First-principles data

r2SCAN+rVV10 with HSE06 band edges gives 1L-ZrSeS/1L-WS2 (remark: this method failed a lab check: barrier for holes) a VBO (WS2 − ZrSeS) of 0.358 eV.